Task: estimate the r2SCANh result for monoclinic Cl4 Cs2 O2 Os1 in C2/m.
Answer: unit cell volume 489.3 Å³, number of formula units Z 2 and volume per atom 27.18 Å³

Task: estimate the PET-MAD-S 1.6 (machine-learned potential) result for monoclinic Al3 Ga2 In1 Sb6 in Cm.
Answer: unit cell volume 724.0 Å³ and number of formula units Z 2

Q: What does r2SCAN give for orthorhombic Ir1 Nb5 in Cmmm?
A: The unit cell volume is 206.3 Å³, the number of atoms in the cell is 12 and the volume per atom is 17.19 Å³.

Q: What does PET-MAD-S 1.6 (machine-learned potential) give for tetragonal Ag4 Au4 Pt1 in I4/mmm?
A: The unit cell volume (18 atoms) is 312.0 Å³.

Task: estimate the PET-OMat-S (machine-learned potential) result for Rb2LiIrBr6 in P-3m1.
Answer: unit cell volume (10 atoms) 325.6 Å³

Task: estimate the r2SCAN result for Cs3WO4F in I4/mcm.
Answer: unit cell volume 842.0 Å³, number of atoms in the cell 36 and volume per atom 23.39 Å³

Q: What does r2SCAN give for Cu3In2Bi in Amm2?
A: The unit cell volume (12 atoms) is 235.9 Å³.

Task: estimate the r2SCAN result for tetragonal K2 O7 Sr1 Ta2 in I4/mmm.
Answer: unit cell volume (Z = 2) 344.6 Å³

Q: What does SevenNet-l3i5 (machine-learned potential) give for trigonal Co2 Ni1 Si6 in P-3m1?
A: The unit cell volume is 116.3 Å³ and the number of atoms in the cell is 9.

Task: estimate the PET-OMat-S+D3(BJ) (machine-learned potential) result for Ge3Sn3N8 in Pm.
Answer: unit cell volume 197.9 Å³, number of formula units Z 1 and volume per atom 14.14 Å³

Q: What does r2SCAN+D3(BJ) give for monoclinic I4 Rb1 S1 Ta1 in C2?
A: The unit cell volume (Z = 2) is 523.1 Å³ and the volume per atom is 37.36 Å³.

Task: estimate the SCAN+rVV10 result for RaS in Fm-3m.
Answer: unit cell volume 284.4 Å³ and number of formula units Z 4